First-principles data

At the DFT-r2SCAN level, Ag2Au2SnGeO4 (space group C2) (1 + 1 superlattice) shows a mean Ge–neighbor distance (2 nearest neighbors) of 1.916 Å and a mean Sn–neighbor distance (2 nearest neighbors) of 2.123 Å.